## P-phase copper(I) tetrathiomolybdate
r2SCAN+rVV10 results
vib. free energy (50 K): 42 meV atom⁻¹
vib. free energy (100 K): 39 meV atom⁻¹
vib. free energy (200 K): 23 meV atom⁻¹
vib. free energy (298 K): -2 meV atom⁻¹
vib. free energy (600 K): -120 meV atom⁻¹
vib. free energy (1000 K): -335 meV atom⁻¹

## orthorhombic NaOH·H2O [Pbca]
r2SCAN+rVV10 results
vib. free energy (50 K): 182 meV atom⁻¹
vib. free energy (100 K): 180 meV atom⁻¹
vib. free energy (200 K): 173 meV atom⁻¹
vib. free energy (298 K): 160 meV atom⁻¹
vib. free energy (600 K): 97 meV atom⁻¹
vib. free energy (1000 K): -30 meV atom⁻¹